Task: estimate the r2SCAN result for Y3Ni7Cu2 (space group R-3m).
Answer: volume-normalized absorption cross section of a small nanosphere in water (400–700 nm) 17 μm²/μm³ and volume-normalized absorption cross section of a small nanosphere in water (700–1350 nm) 4.0 μm²/μm³

Q: What does r2SCAN give for Hf₅TaRu₆ (space group Immm, orthorhombic)?
A: The average DOS within approximately ±0.4 eV of the Fermi level is 0.424 states/eV per atom.